Computed values

Compound & Symmetry & System & Functional & Cleavage energy E$_{cl}$ [J m-2] \\
\hline
monoclinic InGa$_{2}$TeSe$_{2}$ & Cm & ultrathin sheet, 1 monolayer & r²SCAN+D3(BJ) & 0.25 \\
monoclinic Hf$_{3}$PtSe$_{8}$ & C2/m & ultrathin sheet, 1 monolayer & r²SCAN+D3(BJ)-ATM & 0.27 \\
triclinic HgHI & P1 & ultrathin sheet, 1 monolayer & HSE06+D3 & 0.09 \\
monoclinic ZrSn$_{3}$S$_{7}$Se & Pm & ultrathin sheet, 1 monolayer & HSE06+D3 & 0.21 \\